Calculated properties

HSE predicts that AgGaTe2 [I-42d] has a unit cell volume (Z = 4) of 493.5 Å³.

GGA-PBEsol predicts that Fe5Pt4Pd [#47] has a unit cell volume (10 atoms) of 133.6 Å³.

MACE-MPA-0+D3(BJ) (machine-learned potential) gives sodium tetrathioantimonate [#217] a conventional cell volume (16 atoms) of 355.4 Å³ and a volume per atom of 22.21 Å³.

r2SCAN+rVV10 predicts that Ga4Sb3As [P-43m] has a cell volume V of 215.2 Å³, a number of formula units Z of 1 and a volume per atom of 26.90 Å³.

r²SCAN gives Ti6W3Ni2Pd [Immm] a conventional cell volume of 356.2 Å³ and a number of atoms in the cell of 24.

PET-OMAD-S (machine-learned potential) predicts that Ag3NbSeTe3 [#160] has a volume of the conventional unit cell (hexagonal axes) of 735.3 Å³ and a number of atoms in the cell of 24.

r2SCAN+U predicts that Rh2O3(II)-type Fe2O3 [Pbcn] has a volume of the unit cell of 197.2 Å³, a number of formula units Z of 4 and a volume per atom of 9.860 Å³.

HSE gives tetragonal tungsten bronze sodium barium niobate [#100] a unit cell volume of 627.0 Å³ and a number of atoms in the cell of 46.

r²SCAN gives Ca3MgO [#221] a conventional cell volume (5 atoms) of 122.5 Å³.

mBEEF predicts that La2CuGe [#225] has a unit cell volume of 399.6 Å³ and a number of atoms in the cell of 16.

PET-OMat-S (machine-learned potential) predicts that Na2TlPS4 [I-42m] has a volume of the unit cell (Z = 2) of 413.0 Å³.

HSE predicts that In4N3P [Pm] has a unit cell volume of 141.2 Å³ and a number of formula units Z of 1.

r²SCAN predicts that K2CdPdO4 [#10] has a unit cell volume of 111.8 Å³ and a number of formula units Z of 1.

r²SCAN gives CuIn3P2S2 [#115] a unit cell volume of 187.4 Å³ and a number of atoms in the cell of 8.

r²SCAN predicts that CsTlPb2Cl6 [#146] has a volume of the conventional unit cell (hexagonal axes, 30 atoms) of 1050 Å³.

r²SCAN predicts that Mn2Pd2Au [#12] has a unit cell volume (Z = 2) of 153.5 Å³.